## FeCo2Pd6 (P-31m)
r2SCAN results
net moment per formula unit: 9.24 μB

## monoclinic AlAsO4 (P21/c)
r2SCAN results
net moment per formula unit: 0.00 μB

## Mn2SnSe4 (I-42m)
MVS results
total magnetic moment: 0.00 μB per formula unit

## tetragonal Rb2Te (P4/nmm)
PBE results
total spin moment per formula unit: 0.00 μB

## Ca3LaCr2Ti2O12 (P1)
r²SCAN+U results
net moment: 0.00 μB/formula unit

## monoclinic CuCePbSe4 (P21/m)
r2SCAN results
M_tot per f.u.: 0.00 μB

## Sc8Co12ZnSi3 (P-3m1)
r2SCAN results
remark: the magnetic order is undecided
magnetic moment: 0.00 μB per formula unit

## CrOCl (Pmmn)
HSE06 results
magnetic moment per formula unit: 3.0 μB